DFT results

HSE06 run on monoclinic Ga2AlCu3S6 (C2/m, monoclinic) finished: cell volume V = 460.2 Å³, number of atoms in the cell = 24, volume per atom = 19.18 Å³
LDA run on anti-CdI2-type Ti2O (P-3m1, trigonal) finished: cell volume V = 34.77 Å³, number of atoms in the cell = 3, volume per atom = 11.59 Å³
r2SCAN+rVV10 run on monoclinic Cu2AgRbI4 (P2, monoclinic) finished: cell volume V (8 atoms) = 279.0 Å³
r2SCAN run on cubic FeLu3Sb (Pm-3m, cubic) finished: cell volume V = 122.6 Å³, number of formula units Z = 1, volume per atom = 24.52 Å³
r2SCAN run on Y3Zr3Sb5As (Cm) finished: cell volume V = 631.1 Å³, number of atoms in the cell = 24
r2SCAN+rVV10 run on orthorhombic IrY4Te3 (Cmmm, orthorhombic) finished: cell volume V (Z = 2) = 452.2 Å³, volume per atom = 28.26 Å³
PBEsol run on monoclinic Al2In5N7 (C2, monoclinic) finished: cell volume V (28 atoms) = 387.9 Å³
SCAN+rVV10 run on Sn3SiO8 (Cmmm) finished: cell volume V = 260.9 Å³, number of formula units Z = 2, volume per atom = 10.87 Å³